With r²SCAN+SOC, we obtain for CrCo14Ni in P4/mmm a chromium orbital moment m_orb for S ∥ c of -0.006 μ_B, an orbital moment of Cr for a-axis magnetisation of -0.002 μ_B and an orbital moment of Ni for a-axis magnetisation of 0.044 μ_B. With r²SCAN+SOC, we obtain for CrV2Te4 in C2/m a m_orb(V) for M ∥ b of -0.023 μ_B. With r²SCAN+SOC, we obtain for Ta2Co2Rh in P4/mbm an orbital moment of Co for a-axis magnetisation of 0.032 μ_B. Calculations on Hf2TiFe3 in P4/mmm with r²SCAN+SOC yield a titanium orbital moment m_orb for S ∥ c of -0.005 μ_B. Calculations on CrMnIr2 in P4/mmm with r²SCAN+SOC yield a chromium orbital moment m_orb for S ∥ c of 0.024 μ_B, a manganese orbital moment m_orb for S ∥ c of 0.045 μ_B, an orbital moment of Cr for a-axis magnetisation of 0.055 μ_B and an orbital moment of Mn for a-axis magnetisation of 0.068 μ_B. Calculations on Co3FeS4 in P-43m with r²SCAN+SOC yield an orbital moment of Co for a-axis magnetisation of 0.082 μ_B and an orbital moment of Fe for a-axis magnetisation of 0.022 μ_B. Calculations on Sc4CoNi2Pd in R-3m with r²SCAN+SOC yield a cobalt orbital moment m_orb for S ∥ c of 0.045 μ_B, a nickel orbital moment m_orb for S ∥ c of 0.025 μ_B, an orbital moment of Co for a-axis magnetisation of 0.046 μ_B and an orbital moment of Ni for a-axis magnetisation of 0.025 μ_B. With r²SCAN+SOC, we obtain for NiRhIrPd in P4mm a nickel orbital moment m_orb for S ∥ c of 0.029 μ_B.